Computed values

With r2SCAN+U, we obtain for AgNiNpO6 in P-31c a magnetic moment on the silver atom of -0.53 Bohr magnetons, a magnetic moment on the nickel atom of 1.40 Bohr magnetons, a magnetic moment on the neptunium atom of 0.04 Bohr magnetons and a magnetic moment on the oxygen atom of -0.14 Bohr magnetons. With HSE06+SOC, we obtain for P7 Pb1 in P21/c, no. 14 an intrinsic Seebeck coefficient along the direction of highest electrical conductivity at 600 K of 897 μV/K, an intrinsic Seebeck coefficient along the direction of highest electrical conductivity at 900 K of 679 μV/K, a S (undoped, second-best conducting axis, 600 K) of -170 μV/K, a S (undoped, second-best conducting axis, 900 K) of -71 μV/K, a Seebeck coefficient S of the undoped material at 600 K along the principal axis of lowest conductivity of -324 μV/K and a Seebeck coefficient S of the undoped material at 900 K along the principal axis of lowest conductivity of -287 μV/K. With r2SCAN, we obtain for TaB (tantalum monoboride) in Cmcm, no. 63 a fraction of the positive contribution to thermal expansion canceled by modes with negative Grüneisen parameters at room temperature (r2SCAN) of 0.00 % and a r2SCAN full-QHA average linear CTE at room temperature of 5.0 ppm/°C. With r2SCAN+U+rVV10, we obtain for AlWO2Cl4 in C2/m a computed energy gap of 3.17 eV. Calculations on Au1 Pd3 Zn1 in C2/c, no. 15 with PBEsol yield an average DOS within approximately ±0.2 eV of the Fermi level of 0.502 states/eV per atom. Calculations on H6 K5 Na1 in C2/m, no. 12 with r2SCAN yield a n(K 3p) per atom summed over filled states of 6.0, a VBM-referenced center of mass of the occupied K 3p partial DOS of -12.88 eV, a n(H 1s) per atom summed over filled states of 1.6 and a VBM-referenced center of mass of the occupied H 1s partial DOS of -0.41 eV. Calculations on Fe2 Ga1 Pt9 in P4/mmm, no. 123 with r2SCAN yield a 11 component of the elastic stiffness tensor in Voigt notation of 333 GPa, a 12 component of the elastic stiffness tensor in Voigt notation of 206 GPa, a 13 component of the elastic stiffness tensor in Voigt notation of 201 GPa, a 33 component of the elastic stiffness tensor in Voigt notation of 333 GPa, a 44 component of the elastic stiffness tensor in Voigt notation of 102 GPa and a 66 component of the elastic stiffness tensor in Voigt notation of 114 GPa. With r2SCAN+U, we obtain for Ca3Mn2O7 in Cmc21 a Ca root mean square displacement (1D RMSD) at 298 K of 0.080 angstrom, a Mn root mean square displacement (1D RMSD) at 298 K of 0.053 angstrom and an O root mean square displacement (1D RMSD) at 298 K of 0.081 angstrom. With r2SCAN, we obtain for Ag1 Al4 Au3 Y2 in P-4m2, no. 115 an Im ε_inter at ħω = 3 eV of 9.3 and an Im ε_inter at ħω = 5 eV of 7.3. With r2SCAN, we obtain for GdBO3 (gadolinium borate) in C2/c, no. 15 a hole effective mass at 6° from the normal to the ab plane of 3.9 m0, an effective hole mass parallel to b of 14 m0 and a mh* (6° from a) of 18 m0. Calculations on In5 Pt1 Zr1 in P4/mmm, no. 123 with r2SCAN yield a mean atoms-in-molecules (AIM) charge on Zr of 1.20 e, a mean atoms-in-molecules (AIM) charge on Pt of -1.30 e and a mean atoms-in-molecules (AIM) charge on In of 0.02 e. Calculations on Rb2 Se1 Te1 in Pnma, no. 62 with r2SCAN+rVV10 yield a computed SOC-corrected minimum direct gap of 1.73 eV. Calculations on Pd2IrTe6 in C2/m with r2SCAN+rVV10 yield a Pd 4d PDOS at EF (states/eV/Pd atom) of 0.21, an Ir 5d PDOS at EF (states/eV/Ir atom) of 0.33, a Te 5s PDOS at EF (states/eV/Te atom) of 0.016 and a Te 5p PDOS at EF (states/eV/Te atom) of 0.43. With rVV10, we obtain for HfZrSnC in P63mc a formation energy from the elements of -0.75 eV atom⁻¹. Calculations on Ag1 Ga1 Mg2 Te4 in I-42m, no. 121 with r2SCAN (remark: signs depend on the cell's orientation) yield a frequency-doubling coefficient d14 of -38.3 pm/V. Calculations on Ga2 Mn1 S2 Se2 in P1, no. 1 with AK13 yield a maximum local spin moment of 4.474 Bohr magnetons.